Simulation summary

[r2SCAN with independent particles and HSE06's gap, at long wavelengths] SnAg2SeS2 (No. 36), gap: HSE06, wavelength: 589, thickness: 500: index of refraction n(λ → ∞) at the independent-particle level = 2.761, zero-frequency birefringence at the independent-particle level = 0.150